First-principles data

DFT-r2SCAN predicts that Al₂W₃N₆ [No. 182] has a cell volume of 213.4 Å³ and a number of atoms in the cell of 22. DFT-PBEsol gives InGaAl₂Sb₂As₂ [No. 8] a cell volume V (16 atoms) of 347.5 Å³. vdW-DF-cx predicts that LaI2 [P-3m1] has a unit cell volume (Z = 1) of 114.8 Å³ and a volume per atom of 38.25 Å³. DFT-PBEsol predicts that Sr2PtGe [Amm2] has a volume of the conventional unit cell of 221.7 Å³ and a number of formula units Z of 2. r2SCAN-L gives LuSc₃N₄ [No. 215] a conventional cell volume of 120.1 Å³ and a number of atoms in the cell of 8. r2SCANh predicts that β-Ti₃Au has a unit cell volume (8 atoms) of 131.4 Å³. SevenNet-l3i5 (machine-learned potential) gives SrMn₂Si₂ [No. 69] a cell volume V of 355.7 Å³ and a number of atoms in the cell of 20. r2SCAN+U predicts that NiCr₃O₆ [No. 146] has a unit cell volume (hexagonal axes, 30 atoms) of 288.6 Å³. DFT-PBEsol predicts that HgZnTe₂ [No. 156] has a unit cell volume (8 atoms) of 249.8 Å³ and a volume per atom of 31.23 Å³. DFT-PBE gives SnGe3 [P-4m2] a volume of the conventional unit cell of 107.6 Å³ and a number of formula units Z of 1. r2SCAN+D3(BJ) predicts that scheelite-type yttrium vanadate has a unit cell volume (24 atoms) of 280.6 Å³. DFT-r2SCAN predicts that manganese monoarsenide [No. 225] has a conventional cell volume of 142.7 Å³ and a number of formula units Z of 4. DFT-PBE gives SmZn₂ [No. 74] a unit cell volume of 251.8 Å³ and a number of atoms in the cell of 12. DFT-r2SCAN predicts that PdTeO₄ [No. 15] has a volume of the unit cell (Z = 4) of 392.6 Å³. DFT-r2SCAN gives La₄AgSe₇ [No. 12] a unit cell volume (24 atoms) of 685.0 Å³. rVV10 gives FeNbS₂Se₂ [No. 187] a volume of the unit cell of 118.5 Å³ and a number of formula units Z of 1.